DFT results

In2AlPAs2 (Cm) by SevenNet-l3i5+D3(BJ) (machine-learned potential) => unit cell volume (Z = 2) 307.4 Å³